According to MACE-MPA-0 (machine-learned potential), Ag [Fm-3m, cubic] has a cell volume (4 atoms) of 72.07 Å³. According to PET-MAD-S 1.6+D3(BJ) (machine-learned potential), Ag2ZnSnSTe3 [Cm] has a unit cell volume of 464.7 Å³ and a number of formula units Z of 2. According to AM05, ZrSi2CGe2 [P3m1] has a volume of the conventional unit cell (Z = 1) of 97.40 Å³. According to r2SCAN meta-GGA, Ni13Zn3 [Amm2] has a conventional cell volume of 348.8 Å³ and a number of atoms in the cell of 32. At the DFT (PBEsol) level, Y3ZnN [P4/mmm] shows a unit-cell volume of 101.0 Å³ and a number of formula units Z of 1. At the r2SCAN+D3(BJ) level, C₆H₂₁BN₃P [Cc, monoclinic] shows a cell volume of 1014 Å³ and a number of formula units Z of 4. At the r2SCAN+U+rVV10 level, rhombohedral BiFeO₃ [R3c, rhombohedral] shows a cell volume (hexagonal axes) of 369.9 Å³ and a number of formula units Z of 6. At the DFT-LDA level, Cd1 S1 [Cmc2₁, orthorhombic] shows a volume of the conventional unit cell (Z = 4) of 191.9 Å³. At the HSE06 hybrid DFT level, Ag2 Ba1 Ga3 [P6/mmm, hexagonal] shows a unit-cell volume (Z = 1) of 131.1 Å³ and a volume per atom of 21.86 Å³. At the r2SCAN meta-GGA level, B4 La1 Os4 [P4₂/n, tetragonal] shows a volume of the conventional unit cell (18 atoms) of 232.6 Å³. At the r2SCAN meta-GGA level, Mn3Fe6Ga3Ge2 [Pmm2] shows a volume of the conventional unit cell of 359.5 Å³ and a number of atoms in the cell of 28. At the MACE-MPA-0 (machine-learned potential) level, W2PtAl5 [P4/mmm] shows a volume of the unit cell (8 atoms) of 120.8 Å³. According to HSE06 hybrid DFT, Ag1 Al6 [C2/m, monoclinic] has a cell volume V of 231.4 Å³ and a number of atoms in the cell of 14. At the r2SCAN meta-GGA level, C2 Nb1 Pb2 Ti3 [P3m1, trigonal] shows a unit-cell volume (8 atoms) of 126.2 Å³. At the r2SCAN meta-GGA level, CoCrGe2O6(OH)2 [P1] shows a volume of the unit cell of 114.8 Å³, a number of formula units Z of 1 and a volume per atom of 8.200 Å³. At the DFT (PBEsol) level, Ca5Cu [P4/mmm] shows a unit cell volume of 200.7 Å³, a number of atoms in the cell of 6 and a volume per atom of 33.45 Å³.